Task: estimate the MACE-MPA-0 (machine-learned potential) result for BiPd2SrP (space group I4mm, no. 107).
Answer: volume of the conventional unit cell (Z = 2) 223.5 Å³

Task: estimate the PBEsol result for NiPdSi (space group P4_2/mmc, no. 131).
Answer: volume of the conventional unit cell 82.07 Å³, number of atoms in the cell 6 and volume per atom 13.68 Å³

Q: What does rev-vdW-DF2 give for β-indium monoselenide?
A: The volume of the conventional unit cell is 244.9 Å³, the number of atoms in the cell is 8 and the volume per atom is 30.61 Å³.

Task: estimate the EAM (force field) result for PdCo4 (space group Immm, no. 71).
Answer: volume of the conventional unit cell 120.5 Å³ and number of formula units Z 2

Task: estimate the PBE+D2 result for ScTiCu2 (space group P4/mmm).
Answer: volume of the conventional unit cell (Z = 1) 63.60 Å³

Task: estimate the MACE-MPA-0 (machine-learned potential) result for TaSbSe5 (space group I4mm, no. 107).
Answer: volume of the conventional unit cell (Z = 2) 662.7 Å³

Q: What does r2SCAN give for PbCdSn2Se4 (space group C2/m)?
A: The volume of the conventional unit cell (Z = 2) is 431.5 Å³ and the volume per atom is 26.97 Å³.

Q: What does PBEsol give for MoTiN2 (space group P-6m2, no. 187)?
A: The volume of the conventional unit cell (4 atoms) is 44.61 Å³.